Computed values

Calculations on Zr2RuZn3 in R-3m with r²SCAN yield a unscreened plasma energy of free electrons of 4.13 eV, a least unscreened plasma energy over polarisations of 4.03 eV, a lowest plasmon of 15.84 eV, a plasmonic quality −ε1/ε2 at 633 nm of 0.06, a sunlight absorbed by an opaque piece of 39 % and a daylight through a 10 nm film of 22 %.

Calculations on TaPt5Zn4 in P4/mmm with r²SCAN yield a unscreened plasma energy of free electrons of 5.88 eV, a least unscreened plasma energy over polarisations of 5.78 eV, a plasmonic quality −ε1/ε2 at 633 nm of 0.31, a sunlight absorbed by an opaque piece of 35 %, a daylight through a 10 nm film of 25 % and a width of hyperbolic range of 0.00 eV.

Calculations on CaAuBi in F-43m with r²SCAN+rVV10 yield a unscreened plasma energy of free electrons of 1.73 eV, a lowest plasmon of 11.82 eV, a sunlight absorbed by an opaque piece of 53 %, a daylight through a 10 nm film of 24 % and a mean interband ε2 from 800 to 2500 nm of 15.

With r²SCAN, we obtain for Zr2AuGa in P4/mmm a unscreened plasma energy of free electrons of 4.95 eV, a least unscreened plasma energy over polarisations of 3.43 eV, a lowest plasmon of 14.14 eV, a plasmonic quality −ε1/ε2 at 633 nm of 0.01, a sunlight absorbed by an opaque piece of 42 % and a daylight through a 10 nm film of 25 %.

Calculations on Y2Ta3Si4 in P21/c with r²SCAN yield a unscreened plasma energy of free electrons of 2.57 eV, a least unscreened plasma energy over polarisations of 2.31 eV, a lowest plasmon of 18.12 eV, a sunlight absorbed by an opaque piece of 48 %, a daylight through a 10 nm film of 26 % and a width of hyperbolic range of 0.00 eV.

With r²SCAN, we obtain for Nb5Co in Cmmm a unscreened plasma energy of free electrons of 5.84 eV, a least unscreened plasma energy over polarisations of 5.43 eV, a lowest plasmon of 13.39 eV, a plasmonic quality −ε1/ε2 at 633 nm of 0.28, a sunlight absorbed by an opaque piece of 32 % and a daylight through a 10 nm film of 16 %.

With r²SCAN, we obtain for Tm3Ni7B2 in P63/mmc a unscreened plasma energy of free electrons of 2.84 eV, a least unscreened plasma energy over polarisations of 2.44 eV, a lowest plasmon of 10.98 eV, a plasmonic quality −ε1/ε2 at 633 nm of 0.21, a sunlight absorbed by an opaque piece of 40 % and a daylight through a 10 nm film of 24 %.

Calculations on Ag2Au6Si in P-62m with r²SCAN yield a unscreened plasma energy of free electrons of 5.25 eV, a least unscreened plasma energy over polarisations of 4.78 eV, a plasmonic quality −ε1/ε2 at 633 nm of 1.2, a sunlight absorbed by an opaque piece of 27 %, a daylight through a 10 nm film of 30 % and a width of hyperbolic range of 0.00 eV.

Calculations on CaPdZn in C2/m with r²SCAN yield a unscreened plasma energy of free electrons of 4.87 eV, a least unscreened plasma energy over polarisations of 4.11 eV, a lowest plasmon of 7.16 eV, a plasmonic quality −ε1/ε2 at 633 nm of 0.69, a sunlight absorbed by an opaque piece of 35 % and a daylight through a 10 nm film of 34 %.

Calculations on TaRhPdPt in I-4m2 with r²SCAN yield a unscreened plasma energy of free electrons of 4.80 eV, a least unscreened plasma energy over polarisations of 4.64 eV, a sunlight absorbed by an opaque piece of 44 %, a daylight through a 10 nm film of 18 %, a width of hyperbolic range of 0.00 eV and a mean interband ε2 from 800 to 2500 nm of 32.

Calculations on Ag2AuZn2 in C2/m with r²SCAN yield a unscreened plasma energy of free electrons of 7.74 eV, a least unscreened plasma energy over polarisations of 6.85 eV, a plasmonic quality −ε1/ε2 at 633 nm of 2.2, a sunlight absorbed by an opaque piece of 19 %, a daylight through a 10 nm film of 38 % and a width of hyperbolic range of 0.00 eV.

Calculations on LaRh4Se8 in R-3m with r²SCAN yield a unscreened plasma energy of free electrons of 1.35 eV, a least unscreened plasma energy over polarisations of 1.04 eV, a lowest plasmon of 18.57 eV, a sunlight absorbed by an opaque piece of 61 %, a daylight through a 10 nm film of 27 % and a width of hyperbolic range of 0.00 eV.